Computed values

## SnO₂ [Pbca, #61], +1.5% equibiaxial strain in (001)
SevenNet-l3i5 (machine-learned potential) results
lowest ω_opt(Γ) (< 0 if imaginary): 37.47 cm⁻¹